Calculations on Ga5AlN2P4 (space group P3m1) with PBEsol yield a cell volume V of 205.5 Å³ and a number of formula units Z of 1.

Calculations on NaTaN2 (space group I-42d, No. 122) with r²SCAN yield a cell volume V of 249.6 Å³ and a number of atoms in the cell of 16.

With r²SCAN, we obtain for MgTi2N3 (space group Immm) a cell volume V of 114.7 Å³, a number of atoms in the cell of 12 and a volume per atom of 9.560 Å³.

With r²SCAN, we obtain for IrPt (space group P4/nmm) a cell volume V of 59.05 Å³, a number of atoms in the cell of 4 and a volume per atom of 14.76 Å³.

With r²SCAN, we obtain for Ce2C2Cl (space group C2/c, No. 15) a cell volume V of 393.2 Å³, a number of atoms in the cell of 20 and a volume per atom of 19.66 Å³.

With r²SCAN, we obtain for Sc4Se4S (space group I4/m, No. 87) a cell volume V of 387.9 Å³ and a number of atoms in the cell of 18.

With HSE06+D3, we obtain for ScTeI (space group Pmmn, No. 59) a cell volume V of 208.3 Å³ and a number of formula units Z of 2.

Calculations on Ta2MoCo9 (space group R3m, No. 160) with MACE-MPA-0 (machine-learned potential) yield a cell volume V (hexagonal axes, 36 atoms) of 430.7 Å³.

With PBEsol, we obtain for Ga4AlPAs4 (space group R3m) a cell volume V (hexagonal axes) of 666.4 Å³, a number of atoms in the cell of 30 and a volume per atom of 22.21 Å³.

With r²SCAN, we obtain for Th3Pd4 (space group R-3, No. 148) a cell volume V (hexagonal axes, Z = 6) of 955.9 Å³ and a volume per atom of 22.76 Å³.

Calculations on Cd2ZrHfO6 (space group P4/mmm, No. 123) with MACE-MPA-0 (machine-learned potential) yield a cell volume V of 140.1 Å³ and a number of formula units Z of 1.

Calculations on TlInO2Cl2 (space group Pmm2, No. 25) with r²SCAN+rVV10 yield a cell volume V of 120.7 Å³ and a number of atoms in the cell of 6.

Calculations on Sc6SbAs3Se2 (space group C2, No. 5) with PET-OMAD-S (machine-learned potential) yield a cell volume V (24 atoms) of 493.2 Å³.

With HSE06, we obtain for In5Sn (space group Cmmm, No. 65) a cell volume V of 322.1 Å³, a number of formula units Z of 2 and a volume per atom of 26.84 Å³.

Calculations on rock-salt SiC (space group Fm-3m, No. 225) with MS-B86bl yield a cell volume V of 66.05 Å³, a number of formula units Z of 4 and a volume per atom of 8.257 Å³.

With r²SCAN+SOC, we obtain for Mg4IrPdGe2 (space group P-6m2, No. 187) a cell volume V of 140.0 Å³ and a number of formula units Z of 1.